IrBiSe (P213) (+1.6% uniaxial strain along [111]) was studied in GLLB-SC, where its harmonic average of the effective mass of holes over crystal directions equals 0.302 mₑ. Within r²SCAN+rVV10, Sn2Pb2SeTe3 (R3m, #160) (remark: doubtful) is found to have a harmonic average of the effective mass of holes over crystal directions of 0.072 mₑ. Within MS1, Y2C3N6 (C2/m, #12) (remark: doubtful) is found to have a harmonic average of the effective mass of holes over crystal directions of 1.622 mₑ. Within r2SCAN meta-GGA, In5AlAs2P4 (P1, #1) (biaxially strained by -0.5% in the (010) plane) is found to have a harmonic average of the effective mass of holes over crystal directions of 0.220 mₑ, a strain energy per atom of 0.478 meV atom⁻¹ and a mean in-plane stress (negative in compression) of -0.582 GPa. Within MGGAC, BeCdZn2Se4 (R3m) is found to have a harmonic average of the effective mass of holes over crystal directions of 0.506 mₑ. Within mTASK, LiTcO4 (Cmcm, #63) (remark: doubtful) is found to have a harmonic average of the effective mass of holes over crystal directions of 1.786 mₑ. HfTi3Si2C6 (P3m1) (+1.6% uniaxial strain along [11-20]) was studied in DFT (PBEsol) (remark: doubtful), where its harmonic average of the effective mass of holes over crystal directions equals 2.305 mₑ. 15R-ZnS (R3m) was studied in vdW-DF-C09, where its harmonic average of the effective mass of holes over crystal directions equals 0.394 mₑ. Measurements on ZnS (phase not stated) find a hole mass of 0.59 m_e.